First-principles data

Formula  Space group  Method  C11 [GPa]  C12 [GPa]  C13 [GPa]  C22 [GPa]  C23 [GPa]  C33 [GPa]
SrZnOSe  #36  r²SCAN  111  53.5  22.9  82.6  34.3  146